Computed values

## Mg4Zr3TiO12 in P-1, triclinic
DFT-HSE06 results
unit-cell volume: 219.4 Å³
number of atoms in the cell: 20

## ZnIn2SiN4 in I-42m, tetragonal
PET-MAD-S 1.6 (machine-learned potential) results
unit-cell volume: 203.8 Å³
number of formula units Z: 2

## ScZrNi in P4/mbm
DFT-PBE results
unit-cell volume (12 atoms): 225.5 Å³
volume per atom: 18.79 Å³

## CaAg2As2 in P-3m1
DFT-r2SCAN results
unit-cell volume (Z = 1): 110.8 Å³

## TiRuTe in F-43m, cubic
WC results
unit-cell volume (12 atoms): 228.7 Å³

## CaSnZnCdO4 in Pm, monoclinic
DFT-HSE06 results
unit-cell volume: 131.8 Å³
number of formula units Z: 1

## rock-salt germanium telluride
DFT (LDA) results
unit-cell volume: 200.3 Å³
number of atoms in the cell: 8
volume per atom: 25.03 Å³

## Sc4Sb3Se in Pm-3m, cubic
DFT-HSE06 results
unit-cell volume (Z = 1): 192.4 Å³
volume per atom: 24.05 Å³